Calculations on κ-Ga2O3 in Pna21 with r2SCAN meta-GGA yield an elastic constant (C44) of 78.7 GPa, an elastic constant (C55) of 52.4 GPa and an elastic constant (C66) of 98.8 GPa. With r2SCAN meta-GGA, we obtain for Ca2IrP2 in C2/m an elastic constant (C11) of 125 GPa, an elastic constant (C12) of 47.8 GPa, an elastic constant (C13) of 68.0 GPa, an elastic constant (C22) of 167 GPa, an elastic constant (C23) of 45.6 GPa and an elastic constant (C33) of 119 GPa. With r2SCAN meta-GGA, we obtain for the V-Mo-Cr compound V3MoCr2 in #123 an elastic constant (C11) of 308 GPa, an elastic constant (C12) of 65.2 GPa, an elastic constant (C13) of 82.7 GPa, an elastic constant (C33) of 300 GPa, an elastic constant (C44) of 45.3 GPa and an elastic constant (C66) of 49.5 GPa. Calculations on ThP4O12 in #2 with r2SCAN meta-GGA yield an elastic constant (C45) of -1.9 GPa, an elastic constant (C46) of 0.2 GPa and an elastic constant (C56) of 7.1 GPa. With r2SCAN meta-GGA, we obtain for Ca2MgRhO6 in P21/c an elastic constant (C44) of 90.4 GPa, an elastic constant (C55) of 74.0 GPa, an elastic constant (C66) of 76.4 GPa, an elastic constant (C15) of -3.5 GPa, an elastic constant (C25) of 2.1 GPa and an elastic constant (C35) of -3.9 GPa. Calculations on C6H6N4O2 in #2 with r2SCAN+rVV10 yield an elastic constant (C44) of 14.1 GPa, an elastic constant (C55) of 23.2 GPa, an elastic constant (C66) of 11.7 GPa, an elastic constant (C14) of 7.7 GPa, an elastic constant (C15) of 16.9 GPa and an elastic constant (C16) of 6.5 GPa. With r2SCAN meta-GGA, we obtain for the iridium sulfide Ir3S4 in #12 an elastic constant (C11) of 345 GPa, an elastic constant (C12) of 91.4 GPa, an elastic constant (C13) of 113 GPa, an elastic constant (C22) of 328 GPa, an elastic constant (C23) of 127 GPa and an elastic constant (C33) of 332 GPa. Calculations on Rb2CO3 in #14 with r2SCAN meta-GGA yield an elastic constant (C46) of -5.1 GPa. With r2SCAN meta-GGA, we obtain for the tin vanadium sulfide SnV4S8 in #216 an elastic constant (C11) of 99.4 GPa, an elastic constant (C12) of 40.5 GPa and an elastic constant (C44) of 46.2 GPa. Calculations on ZrIrAl in Pnma with r2SCAN meta-GGA yield an elastic constant (C11) of 225 GPa, an elastic constant (C12) of 145 GPa, an elastic constant (C13) of 128 GPa, an elastic constant (C22) of 240 GPa, an elastic constant (C23) of 128 GPa and an elastic constant (C33) of 264 GPa. Calculations on NpB2O6 in C2 with r2SCAN+rVV10 yield an elastic constant (C11) of 42.7 GPa, an elastic constant (C12) of 16.9 GPa, an elastic constant (C13) of 51.7 GPa, an elastic constant (C22) of 274 GPa, an elastic constant (C23) of 52.9 GPa and an elastic constant (C33) of 135 GPa. With r2SCAN+rVV10, we obtain for Ba4WN4Cl2 in P21/m an elastic constant (C46) of -1.1 GPa. With r2SCAN+rVV10, we obtain for the platinum chromium telluride PtCrTe4 in #10 an elastic constant (C11) of 47.6 GPa, an elastic constant (C12) of 28.3 GPa, an elastic constant (C13) of 33.9 GPa, an elastic constant (C22) of 112 GPa, an elastic constant (C23) of 41.5 GPa and an elastic constant (C33) of 93.1 GPa. With r2SCAN+U, we obtain for the titanium oxide TiO in #1 an elastic constant (C11) of 315 GPa, an elastic constant (C12) of 96.4 GPa, an elastic constant (C13) of 60.2 GPa, an elastic constant (C22) of 308 GPa, an elastic constant (C23) of 84.5 GPa and an elastic constant (C33) of 309 GPa. With r2SCAN meta-GGA, we obtain for the Pt-Cu-Au compound Pt2Cu5Au2 in #12 an elastic constant (C46) of -1.0 GPa. With r2SCAN meta-GGA, we obtain for AlPO4 in #4 an elastic constant (C46) of -1.5 GPa. With r2SCAN+rVV10, we obtain for the rubidium copper chloride RbCuCl3 in #15 an elastic constant (C46) of -0.6 GPa. With r2SCAN+rVV10, we obtain for C4H2CsN3O4 in #14 an elastic constant (C46) of 10.3 GPa. Calculations on the lead dysprosium copper selenide PbDyCuSe3 in #62 with r2SCAN meta-GGA yield an elastic constant (C11) of 98.6 GPa, an elastic constant (C12) of 23.9 GPa, an elastic constant (C13) of 34.5 GPa, an elastic constant (C22) of 111 GPa, an elastic constant (C23) of 36.8 GPa and an elastic constant (C33) of 74.6 GPa. Calculations on MnSn3Te4 in Cmmm with r2SCAN+rVV10 yield an elastic constant (C44) of 16.5 GPa, an elastic constant (C55) of 53.9 GPa and an elastic constant (C66) of 16.7 GPa. Calculations on the Sc-Au-Ga compound Sc4AuGa3 in #123 with r2SCAN meta-GGA yield an elastic constant (C11) of 113 GPa, an elastic constant (C12) of 81.7 GPa, an elastic constant (C13) of 77.5 GPa, an elastic constant (C33) of 114 GPa, an elastic constant (C44) of 65.0 GPa and an elastic constant (C66) of 59.3 GPa. With r2SCAN meta-GGA, we obtain for the La-Ag-Zn compound La2Ag3Zn in #8 an elastic constant (C11) of 76.9 GPa, an elastic constant (C12) of 52.8 GPa, an elastic constant (C13) of 43.7 GPa, an elastic constant (C22) of 105 GPa, an elastic constant (C23) of 51.3 GPa and an elastic constant (C33) of 73.1 GPa. Calculations on the calcium scandium tungsten oxide Ca2ScWO6 in #14 with r2SCAN+U yield an elastic constant (C11) of 265 GPa, an elastic constant (C12) of 135 GPa, an elastic constant (C13) of 95.7 GPa, an elastic constant (C22) of 269 GPa, an elastic constant (C23) of 97.8 GPa and an elastic constant (C33) of 284 GPa. With r2SCAN meta-GGA, we obtain for the Sc-Pd-Sn compound Sc2Pd3Sn in #164 an elastic constant (C11) of 197 GPa, an elastic constant (C12) of 103 GPa, an elastic constant (C13) of 93.0 GPa, an elastic constant (C33) of 199 GPa, an elastic constant (C44) of 32.8 GPa and an elastic constant (C14) of 18.5 GPa.